Calculated properties

Calculations on a film of cubic Fe(100) on orthorhombic Sr3P4(110) with r²SCAN+rVV10 (remark: this method failed a lab check: work of separation) yield a separation work of 2.19 J/m². Calculations on the C-ended WC(0001)–Sr(111) interface with r²SCAN+rVV10 yield an ideal work of separation (W_sep) of 3.34 J/m², a Wad (capped at 2γ_metal) of 0.86 J/m², a θc of 0 ° and a film–substrate separation of 1.78 Å. With r²SCAN+rVV10, we obtain for Fm-3m NaI(100) on P42/mnm TiO2(100) a separation work of 0.45 J/m², a minimum interfacial distance of 2.33 Å and an interfacial dipole shift of -0.49 eV. Calculations on a film of cubic KCl(100) on SiC(110) [F-43m], fit 2 with r²SCAN+rVV10 yield a separation work of 0.628 J/m², a minimum interfacial distance of 2.30 Å and an interfacial dipole shift of -2.41 eV. With r²SCAN+rVV10, we obtain for a film of rhombohedral GeTe(11-20) on tetragonal PbClF(001) a separation work of 0.23 J/m², a minimum interfacial distance of 3.57 Å and an interfacial dipole shift of -0.03 eV. With r²SCAN+rVV10, we obtain for a film of orthorhombic V2C(111) on tetragonal Ti5Si4(001) a separation work of 4.43 J/m², a minimum interfacial distance of 1.93 Å and a contact potential of -0.60 eV. Calculations on a film of tetragonal AgAlS2(101) on tetragonal BaTiO3(100) with r²SCAN+rVV10 yield a separation work of 1.27 J/m², a minimum interfacial distance of 1.76 Å and an interfacial dipole shift of 1.67 eV. Calculations on the brookite-structured TiO2(001)–Os(0001) interface with r²SCAN+rVV10 (remark: this method failed a lab check: a work of adhesion's change between two substrates) yield an ideal work of separation (W_sep) of 1.48 J/m², a Wad (capped at 2γ_metal) of 1.48 J/m² and a θc of 126 °. With r²SCAN+rVV10, we obtain for a film of hexagonal Pt2Ge(10-10) on monoclinic Nb2Se(001) a separation work of 1.90 J/m², a minimum interfacial distance of 2.59 Å and a contact potential of 1.53 eV. With r²SCAN+rVV10, we obtain for a film of cubic TiN(100) on trigonal Ti2O(0001) a separation work of 3.18 J/m², a minimum interfacial distance of 2.04 Å and a contact potential of -1.84 eV. With r²SCAN+rVV10, we obtain for a film of tetragonal RbN3(001) on antifluorite Na2Te(111) a separation work of 0.31 J/m², a minimum interfacial distance of 2.33 Å and an interfacial dipole shift of -1.30 eV. With r²SCAN+rVV10, we obtain for a film of half-Heusler YPtSb(100) on cubic NaBr(100) a separation work of 0.386 J/m², a minimum interfacial distance of 2.68 Å and an interfacial dipole shift of 0.922 eV. Calculations on a film of trigonal SiO2(01-11) on monoclinic MgWO4(010) with r²SCAN+rVV10 yield a separation work of 0.649 J/m², a minimum interfacial distance of 1.66 Å and an interfacial dipole shift of 0.482 eV. Calculations on a film of tetragonal Hf3Si2(110) on cubic LaMg2(110) with r²SCAN+rVV10 yield a separation work of 2.91 J/m², a minimum interfacial distance of 2.52 Å and a contact potential of 1.27 eV. Calculations on a film of tetragonal YB4(100) on orthorhombic ZrSi(001) with r²SCAN+rVV10 yield a separation work of 2.48 J/m², a minimum interfacial distance of 1.99 Å and a contact potential of 0.14 eV. With r²SCAN+rVV10, we obtain for Fm-3m K2SiF6(110) on Fd-3m Co3O4(110) a separation work of 0.65 J/m², a minimum interfacial distance of 2.07 Å and an interfacial dipole shift of -1.00 eV. With r²SCAN+rVV10, we obtain for a film of perovskite Ti3AlN(100) on trirutile ZnSb2O6(100) (remark: this method failed a lab check: work of separation) a separation work of 4.17 J/m². Calculations on a film of rutile IrO2(101) on hexagonal MoSe2(0001) with r²SCAN+rVV10 (remark: this method failed a lab check: work of separation) yield a separation work of 0.55 J/m². With r²SCAN+rVV10, we obtain for a film of hexagonal Hf5Al3N(10-10) on monoclinic Cu2SnS3(010) (remark: this method failed a lab check: work of separation) a separation work of 2.29 J/m². Calculations on the LaOBr(001)–TiN(001) interface with r²SCAN+rVV10 (remark: this method failed a lab check: a work of adhesion's change between two substrates) yield an ideal work of separation (W_sep) of 0.360 J/m², a Wad (capped at 2γ_metal) of 0.363 J/m² and a θc of 143 °. With r²SCAN+rVV10, we obtain for a film of orthorhombic SrN6(011) on trigonal CaZn2As2(10-11) a separation work of 0.376 J/m², a minimum interfacial distance of 2.24 Å and an interfacial dipole shift of -0.317 eV. Calculations on F-43m InAs(110) on R-3m CaCN2(01-12) with r²SCAN+rVV10 yield a separation work of 0.398 J/m², a minimum interfacial distance of 2.39 Å and an interfacial dipole shift of 1.00 eV. Calculations on P42/mnm Bi2MgO6(101) on Fm-3m Rb2Se(111) with r²SCAN+rVV10 yield a separation work of 1.13 J/m² and a minimum interfacial distance of 1.82 Å. With r²SCAN+rVV10, we obtain for R-3m Ba2NF(01-12) on Fm-3m HfO2(111) a separation work of 0.33 J/m², a minimum interfacial distance of 2.94 Å and an interfacial dipole shift of -1.41 eV.